Simulation summary

Formula  Space group  System  Method  Remark  Electronic specific heat coefficient [mJ/(mol K²)]
intermetallic Ni5Ag  P4/mmm  lattice fixed to that of Pd5Ag  PBEsol+DMFT  doubtful: a control may not isolate what it is meant to, or may not be quite as described  245.58